First-principles data

niobium tungsten iridium oxide NbW2IrO8 (No. 65) by PET-OMAD-S (machine-learned potential) -> conventional cell volume 267.7 Å³, number of atoms in the cell 24
WP2Se7 (P21) by r²SCAN+rVV10 -> conventional cell volume (Z = 4) 1108 Å³
InGa5Sn (P4/mmm) by r2SCAN -> conventional cell volume 149.7 Å³, number of atoms in the cell 7
SbAlNP (No. 156) by PBEsol -> conventional cell volume (Z = 1) 75.67 Å³
Pd2CoAu (P4/mmm) by optB86b-vdW -> conventional cell volume 58.29 Å³, number of atoms in the cell 4
Ga2SeTe2 (Imm2) by PBEsol -> conventional cell volume 288.6 Å³, number of formula units Z 2, volume per atom 28.86 Å³
rubidium calcium cadmium chloride Rb4Ca3CdCl12 (No. 229) by SevenNet-l3i5+D3(BJ) (machine-learned potential) -> conventional cell volume 1206 Å³, number of formula units Z 2, volume per atom 30.14 Å³
ScAuGa (P63mc) by PBEsol -> conventional cell volume 107.0 Å³, number of atoms in the cell 6
V3Al (Pm-3n) by PBE -> conventional cell volume 111.2 Å³, number of atoms in the cell 8
BaHfAu2Ga2 (P-6m2) by PET-OMat-S (machine-learned potential) -> conventional cell volume 139.9 Å³, number of formula units Z 1
CrSi17N24 (No. 6) by r2SCAN -> conventional cell volume (Z = 1) 441.4 Å³, volume per atom 10.51 Å³
hcp platinum by PBEsol -> conventional cell volume (2 atoms) 30.30 Å³, volume per atom 15.15 Å³
CrPt9Ag2 (P4/mmm) by PBEsol -> conventional cell volume 179.5 Å³, number of formula units Z 1, volume per atom 14.96 Å³
lithium vanadium sulfide Li3VS4 (No. 121) by PBE -> conventional cell volume (16 atoms) 334.1 Å³
Ti-Nb compound TiNb4 (No. 12) by PBEsol -> conventional cell volume (Z = 2) 172.9 Å³, volume per atom 17.29 Å³
Y-Cu-Zn compound YCuZn4 (No. 160) by r2SCAN -> conventional cell volume (hexagonal axes) 291.8 Å³, number of atoms in the cell 18